Q: What does r2SCAN+rVV10 give for FrAgCu2Se2 (space group C2/m)?
A: The conduction-band effective mass is 0.52 m₀.

Task: estimate the HSE06+D3 result for C8H6O4S2W (space group P-1) (at 2 GPa).
Answer: conduction-band effective mass 2.76 m₀

Q: What does r2SCAN+rVV10 give for Cs2AgRhBr6 (space group Fm-3m)?
A: The conduction-band effective mass is 0.35 m₀.

Task: estimate the r2SCAN result for Al5Sb3Se3 (space group Pmm2).
Answer: conduction-band effective mass 0.25 m₀

Task: estimate the r2SCAN result for TaNbO5 (space group P21/c).
Answer: conduction-band effective mass 0.96 m₀

Q: What does r2SCAN give for Cs2Nb4O11 (space group Imma)?
A: The conduction-band effective mass is 3.30 m₀.

Task: estimate the r2SCAN result for Cs4Ag2PBi (space group Amm2) (remark: doubtful: two programs disagree under PBEsol).
Answer: conduction-band effective mass 0.32 m₀

Q: What does mTASK give for InSbS3 (space group Pmn21)?
A: The conduction-band effective mass is 0.45 m₀.

Q: What does rev-vdW-DF2 give for Mo3S4Se2 (space group Cm) (at 4 GPa) (remark: doubtful)?
A: The conduction-band effective mass is 0.56 m₀.

Task: estimate the r2SCAN result for CaSn2S3 (space group I4/mmm).
Answer: conduction-band effective mass 0.15 m₀

Q: What does HSE06+D3(BJ) give for C4H8N3O4As (space group P1) (at 1 GPa) (remark: doubtful)?
A: The conduction-band effective mass is 3.98 m₀.

Q: What does r2SCAN+rVV10 give for P2S5 (space group C2/c)?
A: The conduction-band effective mass is 2.00 m₀.

Task: estimate the PBEsol result for BeZnGeTe4 (space group I-4) (remark: doubtful: the gap is so narrow that the bands may be inverted).
Answer: conduction-band effective mass 0.28 m₀

Task: estimate the r2SCAN+U result for CaCrAs2O7 (space group P21/c).
Answer: conduction-band effective mass 0.53 m₀

Task: estimate the r2SCAN result for ScGaS2 (space group P63/mmc).
Answer: conduction-band effective mass 0.93 m₀

Q: What does r2SCAN give for Pa2TeO8 (space group C2/m)?
A: The conduction-band effective mass is 1.30 m₀.